Calculated properties

crystal & space group & system & method & remark & result & expt. \\
\hline
Ca6Ag2Ga & Fmmm & - & r²SCAN & - & CIELAB lightness L* 89; color coordinate a* -6; CIELAB b* 22; metric chroma C*$_{ab}$ 23 & - \\
Zr$_3$MnAl$_3$Si$_2$ & P-62m & - & r²SCAN & metallic, and in good metals electrons carry most of the heat & B/G ratio 1.63; longitudinal speed of sound 6.72 km/s; v$_t$ 3.90 km/s; average elastic wave velocity v$_m$ 4.33 km/s; Debye temperature 503 K; lower limit of lattice thermal conductivity 1.2 W/(m K) & - \\
MgZnO$_2$ & Pmc2$_1$ & Mg$_{i}$ defect, growth conditions giving the lowest defect formation energy & r2SCAN with HSE06 band edges & further charges may be stable & formation energy (E$_F$ = E$_g$/2) 1.43 eV & - \\
Ag$_4$I$_3$Br & I-42m & - & r2SCAN+rVV10 & - & stiffness matrix element C$_{11}$ 34.9 GPa; stiffness matrix element C$_{12}$ 32.0 GPa; stiffness matrix element C$_{13}$ 31.9 GPa; stiffness matrix element C$_{33}$ 35.1 GPa; stiffness matrix element C$_{44}$ 5.4 GPa; stiffness matrix element C$_{66}$ 5.4 GPa & - \\
Y$_5$MgAl$_4$ & P4/mmm & - & r²SCAN & - & stiffness matrix element C$_{11}$ 82.4 GPa; stiffness matrix element C$_{12}$ 50.8 GPa; stiffness matrix element C$_{13}$ 50.4 GPa; stiffness matrix element C$_{33}$ 80.6 GPa; stiffness matrix element C$_{44}$ 67.9 GPa; stiffness matrix element C$_{66}$ 63.9 GPa & - \\
Ag$_3$Fe(CN)$_6$ & P-31m & - & HSE06 & - & largest magnitude of the magnetisation integrated over one Fe-centred atomic sphere 0.90 μ_B & - \\
BaInGa$_3$ & I-4m2 & (001)-plane biaxial strain: +3% & HSE06 & - & calculated bandgap 0.00 eV & - \\
FeMo$_3$S$_4$ & P-1 & - & r²SCAN & - & r.m.s. amplitude of vibration of sulfur parallel to the a axis at 298 K 0.076 angstrom; √⟨u_b²⟩ of S at 298 K 0.077 angstrom; S c-axis RMS displacement at 298 K 0.075 angstrom & - \\
Ac$_4$RhO$_7$ & C2/m & - & HSE06 & - & largest magnitude of the magnetisation integrated over one Rh-centred atomic sphere 0.66 μ_B & - \\
SrLu$_2$O$_4$ & Cmcm & - & r²SCAN & - & B/G ratio 1.89; longitudinal speed of sound 5.30 km/s; v$_t$ 2.95 km/s; average elastic wave velocity v$_m$ 3.29 km/s; Debye temperature 406 K; lower limit of lattice thermal conductivity 1.1 W/(m K) & - \\
Na$_2$SnS$_3$·7H$_2$O & P-1 & - & r2SCAN+rVV10 & - & energy above the convex hull 6 meV/atom; E$_{coh}$ 3.56 eV per atom; density ρ 2.01 g/cm^3; formation enthalpy with spin-orbit coupling -1.058 eV per atom & density = 1.945 g/cm³ (triclinic, calculated from X-ray cell) \\
P63/mmc InGaO3(0001) on P42/mnm SnO2(101), fit 2 & - & - & r2SCAN+rVV10 with HSE06 band edges & - & barrier height for holes going from InGaO$_3$ to SnO$_2$ -0.125 eV; barrier height for electrons going from SnO$_2$ to InGaO$_3$ 0.319 eV & - \\